First-principles data

Sr2Pd3PtSn4 (P-4m2), 119Sn Mössbauer spectrum | r²SCAN | mean isomer shift against CaSnO3 or SnO2: 1.83 mm/s
Ca2Pt4InSn3 (P-4m2), Sn-119 Moessbauer spectrometry | r²SCAN | mean isomer shift against CaSnO3 or SnO2: 1.62 mm/s
CaCuSn (Imm2), Sn-119 Moessbauer spectrometry | r²SCAN | mean isomer shift against CaSnO3 or SnO2: 1.83 mm/s